DFT results

compound	symmetry	method	relative increase in electron-phonon resistivity with temperature at 300 K in r²SCAN (spin-orbit correction included, if any) [% per K]
rhombohedral ScHfN₂	R3̄m	Ziman's formula (on r2SCAN's electron-phonon coupling, with PBEsol's spin-orbit correction)	0.476
hexagonal Zr₅InPb₃	P6₃/mcm	Ziman's formula (on r2SCAN's electron-phonon coupling, with PBEsol's spin-orbit correction)	0.351
rhombohedral LuNbC₂	R3̄m	Ziman's formula (on r2SCAN's electron-phonon coupling, with PBEsol's spin-orbit correction)	0.434
orthorhombic TiTa₆W₅	Immm	Ziman's formula (on r2SCAN's electron-phonon coupling, with PBEsol's spin-orbit correction)	0.362